First-principles data

r²SCAN+rVV10 run on Rb2AgVS4 (Fddd) finished: unit cell volume (64 atoms) = 1756 Å³, volume per atom = 27.44 Å³
DFT-r2SCAN run on ordered In0.75Ga0.25Se (I-42m) finished: unit cell volume = 436.0 Å³, number of atoms in the cell = 16
DFT-PBE run on H4B2O4 (bis-boronic acid) (P2_1/c) (remark: it relaxed far from the starting structure) finished: unit cell volume (40 atoms) = 458.8 Å³, volume per atom = 11.47 Å³
DFT-r2SCAN run on TiIn2C (I4/mmm) finished: unit cell volume (16 atoms) = 299.5 Å³
DFT (LDA) run on Mg3ZnO4 (Cmmm) finished: unit cell volume = 147.2 Å³, number of formula units Z = 2
r²SCAN+rVV10 run on Na6Ba2SrTe6 (Pnma) finished: unit cell volume = 2069 Å³, number of atoms in the cell = 60
r²SCAN+rVV10 run on Ba6In2NF (Fm-3m) finished: unit cell volume (40 atoms) = 1362 Å³, volume per atom = 34.05 Å³
DFT-PBEsol run on KO3 (potassium ozonide) (P2_1) finished: unit cell volume = 122.5 Å³, number of formula units Z = 2
OFR2 run on Cr2AlB2 (Cmmm) finished: unit cell volume = 92.83 Å³, number of atoms in the cell = 10, volume per atom = 9.283 Å³
PET-OMat-S (machine-learned potential) run on Mn6PtNiN2 (P4/mmm) finished: unit cell volume = 118.0 Å³, number of atoms in the cell = 10
MEAM (force field) run on face-centered cubic titanium finished: unit cell volume = 69.49 Å³, number of atoms in the cell = 4
DFT-r2SCAN run on SrNb2S6 (P-31m) finished: unit cell volume (Z = 1) = 224.3 Å³